Simulation summary

Calculations on Li3Y2USe6 [C2/m] with r²SCAN yield a mean Bader effective charge QB of Li of 0.91 e, a mean Bader effective charge QB of Y of 1.95 e, a mean Bader effective charge QB of U of 1.83 e and a mean Bader effective charge QB of Se of -1.41 e.